Simulation summary

YMnTeO6 [C2/c] | r²SCAN+U | number of electrons in occupied 5p states per Te atom 1.2 | Te 5p-band center vs. VBM (occupied states) -6.46 eV | number of electrons in occupied 2p states per O atom 5.0 | O 2p-band center vs. VBM (occupied states) -3.56 eV